Mg9V10O24 (P-1) by r2SCAN+U => cell volume per atom 10.6 Å³ per atom